DFT results

PBEsol gives Sc4SnC2Se [P-6m2] a volume of the unit cell of 135.1 Å³ and a number of formula units Z of 1.

r2SCAN predicts that BaAu3As [I4mm] has a unit-cell volume of 236.0 Å³, a number of formula units Z of 2 and a volume per atom of 23.60 Å³.

r2SCAN predicts that Ni2IrGe [P4/mmm] has a volume of the conventional unit cell (4 atoms) of 49.12 Å³.

HISS gives VSb2 [I4/mcm] a unit cell volume (Z = 4) of 232.0 Å³.

PBEsol gives Ni3C [R-3c] a unit-cell volume (hexagonal axes) of 227.5 Å³ and a number of atoms in the cell of 24.

r2SCAN predicts that Li2ZnO2 [P3_221] has a unit-cell volume of 138.8 Å³, a number of atoms in the cell of 15 and a volume per atom of 9.250 Å³.

BEEF-vdW predicts that Sr2ScAuS6 [Fm-3m] has a unit cell volume of 960.3 Å³ and a number of atoms in the cell of 40.

MACE-MPA-0 (machine-learned potential) predicts that skutterudite EuOs4Sb12 has a unit-cell volume (34 atoms) of 831.3 Å³ and a volume per atom of 24.45 Å³.

r2SCAN predicts that Mn4Ni5Sb4 [R3m] has a unit cell volume (hexagonal axes, Z = 3) of 626.3 Å³.

r2SCAN predicts that PtGaSi [F-43m] has a unit-cell volume of 199.7 Å³, a number of formula units Z of 4 and a volume per atom of 16.64 Å³.

PET-OMat-S (machine-learned potential) gives Co2ZnSi [P4/mmm] a unit cell volume of 44.93 Å³ and a number of formula units Z of 1.

rigid-ion Morse (force field) predicts that cuprite (Cu2O) has a cell volume V of 77.88 Å³ and a number of formula units Z of 2.

HSE12s gives GeSi4C [Cm] a volume of the conventional unit cell (Z = 2) of 203.9 Å³ and a volume per atom of 16.99 Å³.

r2SCAN+rVV10 predicts that KSr4GaAs2Te3 [P4_2/m] has a volume of the conventional unit cell (Z = 2) of 748.2 Å³ and a volume per atom of 34.01 Å³.

PBEsol gives Na6CS [Pmmm] a volume of the conventional unit cell of 210.2 Å³ and a number of atoms in the cell of 8.

PBEsol predicts that cristobalite-type BAsO4 [I-4] has a unit cell volume of 138.4 Å³ and a number of formula units Z of 2.

r2SCAN gives HfTaMn [I4mm] a unit cell volume (6 atoms) of 98.82 Å³.

r2SCAN gives MoNiSi [Pnma] a unit cell volume of 150.6 Å³ and a number of atoms in the cell of 12.

HSE06 predicts that BaAu2SnTe4 [I222] has a unit cell volume (16 atoms) of 571.1 Å³ and a volume per atom of 35.69 Å³.

r2SCAN gives c-In2O3 a volume of the conventional unit cell of 1049 Å³ and a number of formula units Z of 16.

MACE-MPA-0 (machine-learned potential) gives IrNiRhAl4 [Amm2] a cell volume (14 atoms) of 204.5 Å³.

SevenNet-l3i5 (machine-learned potential) gives HfTi2SiO8 [Pmmm] a unit cell volume (Z = 1) of 128.1 Å³.

PBEsol gives Pb2BO3Br [P321] a unit cell volume (Z = 1) of 142.0 Å³.

LDA gives PtCu3 [Pm-3m] (remark: doubtful: the cell isn't fully relaxed) a cell volume (4 atoms) of 47.90 Å³ and a volume per atom of 11.97 Å³.